Calculated properties

According to SCAN+rVV10, Ti2Rh (space group I4/mmm) has a density of electronic states g(E) within roughly 0.2 eV on either side of the Fermi level of 0.417 states/eV per atom and a Fermi-surface average of vF of 4.355 10⁵ m/s.
According to HSE06+D3(BJ), HfSnS2Te2 (space group No. 156) (under uniaxial strain of +1% in the [11-20] direction) has a density of electronic states g(E) within roughly 0.2 eV on either side of the Fermi level of 0.109 states/eV per atom, a strain energy of 0.408 meV/atom and an applied uniaxial stress (σ > 0 for tension) of 0.668 GPa.
At the rev-vdW-DF2 level, CuAl2-type Ta2Ni ((100) biaxial strain, ε = +2%) shows a density of electronic states g(E) within roughly 0.2 eV on either side of the Fermi level of 1.006 states/eV per atom, a strain energy of 11.24 meV/atom and an average in-plane stress (tensile positive) of 5.824 GPa.
At the vdW-DF-cx level, PdSnF6 (space group R-3) (+1.5% biaxial strain in the (0001) plane, other dimensions held) shows a density of electronic states g(E) within roughly 0.2 eV on either side of the Fermi level of 0.818 states/eV per atom.
At the PBEsol level, Pt2Au3 (space group No. 166) (P = 4 GPa) shows a density of electronic states g(E) within roughly 0.2 eV on either side of the Fermi level of 0.443 states/eV per atom.
At the PBEsol level, IrCu2Al4 (space group No. 65) (P = 1.5 GPa) shows a density of electronic states g(E) within roughly 0.2 eV on either side of the Fermi level of 0.243 states/eV per atom.
At the r²SCAN level, In2AlP3 (space group C2/m) (+2.25% biaxial strain in the (001) plane) shows a density of electronic states g(E) within roughly 0.2 eV on either side of the Fermi level of 0.306 states/eV per atom, a strain energy of 6.478 meV/atom and an average in-plane stress (tensile positive) of 2.188 GPa.
According to r2SCAN+SOC, LaAgSi (space group I41md) (+2.4% biaxial strain in the (001) plane) has a density of electronic states g(E) within roughly 0.2 eV on either side of the Fermi level of 0.667 states/eV per atom, a strain energy of 9.832 meV/atom and an average in-plane stress (tensile positive) of 2.686 GPa.
According to r²SCAN, Cu3Au-type TiPt3 (remark: doubtful) has a density of electronic states g(E) within roughly 0.2 eV on either side of the Fermi level of 0.381 states/eV per atom and a Fermi-surface average of vF of 2.673 10⁵ m/s.
At the r²SCAN level, Pd3Zn (space group Pm-3m) (-0.75% biaxial strain in the (001) plane) shows a density of electronic states g(E) within roughly 0.2 eV on either side of the Fermi level of 0.983 states/eV per atom, a Fermi-surface average of vF of 3.716 10⁵ m/s, a strain energy of 0.517 meV/atom and an average in-plane stress (tensile positive) of -0.743 GPa.
At the PBEsol level, a (001) film of La8PdSn2 (about 13 Å thick (on the ordered crystal's own axes), with Sc for the outermost La) shows a density of electronic states g(E) within roughly 0.2 eV on either side of the Fermi level of 1.158 states/eV per atom.
At the r²SCAN level, Na2Li2MoO4 (space group No. 12) shows a density of electronic states g(E) within roughly 0.2 eV on either side of the Fermi level of 0.356 states/eV per atom and a spin polarisation of the electronic states near the Fermi level of 100 %.
According to r²SCAN, TiV2Mo (space group Immm) (on the lattice of TiV2Cr) has a density of electronic states g(E) within roughly 0.2 eV on either side of the Fermi level of 1.233 states/eV per atom, a Fermi-surface average of vF of 3.333 10⁵ m/s, a G_VRH of 64.20 GPa, a Hill Young's modulus EH of 176.7 GPa, a Voigt-Reuss-Hill Poisson ratio ν_VRH of 0.376 and a longitudinal sound speed in the polycrystalline material of 6.559 km s⁻¹.
At the SCAN+rVV10 level, TiGa2Al (space group No. 119) shows a density of electronic states g(E) within roughly 0.2 eV on either side of the Fermi level of 0.342 states/eV per atom and a Fermi-surface average of vF of 5.874 10⁵ m/s.
At the HSE12 level, CaFe2Si2 (space group No. 139) (under uniaxial strain of -1% in the [100] direction) shows a density of electronic states g(E) within roughly 0.2 eV on either side of the Fermi level of 0.312 states/eV per atom, a spin polarisation of the electronic states near the Fermi level of -22.75 % and a largest local magnetic moment (spin contribution) of 3.190 μB.
According to HSE06, Mg2GaSn (space group No. 139) has a density of electronic states g(E) within roughly 0.2 eV on either side of the Fermi level of 0.386 states/eV per atom, a Fermi-surface average of vF of 13.52 10⁵ m/s, a G_VRH of 12.98 GPa, a Hill Young's modulus EH of 35.71 GPa, an elastic modulus C11 of 59.13 GPa and an elastic modulus C12 of 42.82 GPa.